Computed values

crystal & symmetry & theory & volume of the conventional unit cell [Å³] & number of atoms in the cell \\
\hline
TaNbN2 & P321 & PET-MAD-S 1.6 (machine-learned potential) & 137.7 & 12 \\
Na2MnPuS4 & P2/m & r2SCAN & 170.4 & 8 \\